Compound, Symmetry, Functional, Result
ScPaVO6, C2, r²SCAN, electron effective mass m_e* at 2° from c 11 m_0; electron effective mass at 2° from the normal to the bc plane 24 m_0; m_e* along b 24 m_0
monoclinic Bi(SO4)F, C2/m, r²SCAN, m_e* along b 0.37 m_0; electron effective mass m_e* at 7° from c 0.75 m_0; electron effective mass at 7° from the normal to the bc plane 2.0 m_0